r²SCAN+rVV10 run on α-MoO3 (Pnma), (100) surface, ending in O over Mo, from the bulk band edges finished: surface electron affinity = 6.55 eV [measured: MoO3 (Pnma): surface electron affinity 6.4 eV]
HSE06 run on orthorhombic Co3Fe4Ni2Pt (Amm2), (010) facet, 3.6 Å thin film (remark: doubtful: it includes the strain energy of another functional's geometry) finished: E_surf = 1.91 J m-2